Computed values

Q: What does the study of a defect in HSE06 (with r2SCAN's lattice and size correction) give for the vanadium interstitial in TiO2-II?
A: The HSE06 donor charge transition level below the conduction band minimum is 0.53 eV and the deepest defect level from the nearest band edge (HSE06) is 1.88 eV.

Q: What does DFT-r2SCAN give for Sc2MgRh5Si2 in #127?
A: The V/N is 15.3 Å^3/atom.